Task: estimate the r²SCAN+rVV10 result for amorphous Hf-Lu-O (cation ratio Hf:Lu = 82:18) (remark: a learned potential made the glass).
Answer: density 9.56 g/cm³

Q: What does DFT-HSE06 give for Cu₄HfSe₄ [I4̄2m]?
A: The calculated band gap is 2.44 eV.